Calculated properties

Within PBEsol, harmonic, hafnium niobium germanide (Hf4NbGe4) (No. 62) (element: Ge) is found to have a lowest Γ-point optical phonon frequency (PBEsol, negative if imaginary) of 53 1/cm, a highest Γ-point phonon frequency without LO-TO splitting (PBEsol) of 288 1/cm, a lowest cell-doubling zone-boundary phonon frequency from PBEsol (imaginary frequencies given as negative) of 31 1/cm, a largest imaginary phonon frequency from PBEsol (shown as negative, 0 if none) of 0 1/cm, a maximum phonon frequency (PBEsol) of 289 1/cm and an average phonon frequency (PBEsol) of 163 1/cm.